With Boltzmann transport at a constant relaxation time (r²SCAN's bands fitted to HSE06's, with spin-orbit coupling), we obtain for Ag3PSe4 [No. 5] (temperature: 600, bands: hse06, doping: 21) a maximum n-type power factor at 600 K (τ = 10 fs) of 5.2 μW/(cm K²), a (S²σ)_max for electron doping along the highest-PF axis (CRTA, τ = 10 fs, T = 600 K) of 21.2 μW/(cm K²), an n-type PF_best/PF_worst at 600 K and the optimal doping for the best axis of 2.1, a p-type Seebeck coefficient S (CRTA, p = 10²¹ cm⁻³, T = 600 K) of 159 μV K⁻¹, an inertial (conductivity) effective mass at 10²¹ holes/cm³ and 600 K of 1.68 m_0 and a Fermi surface complexity factor at a hole concentration of 10²¹ cm⁻³ and 600 K of 2.8.